First-principles data

| crystal | symmetry | theory | remark | formation energy [eV/atom] | measured |
|---|---|---|---|---|---|
| monoclinic Ge5S6 | C2/m | PBEsol | - | -0.30 | - |
| rhombohedral Pb3MgS2Se2 | R-3m | TPSS | doubtful: it includes the strain energy of another functional's geometry | -0.77 | - |
| Cu2MgMn4(PO4)6 | P1 | r2SCAN+U | - | -2.22 | - |
| monoclinic Pr2W2O9 | P21/c | r2SCAN | - | -2.98 | - |
| Te3Se4 | C2/m | r2SCAN+rVV10 | - | 0.11 | - |
| rhombohedral Pb4SnSe2Te3 | R-3m | r2SCAN | - | -0.51 | - |
| orthorhombic Ta3NbW2Cu2 | Pmm2 | HSE06 | doubtful: it includes the strain energy of another functional's geometry | 0.07 | - |
| cubic RuSi (ruthenium monosilicide) | F-43m | r2SCAN+rVV10 | - | 0.32 | RuSi (phase not stated): formation enthalpy = -67 kJ/mol (298 K) |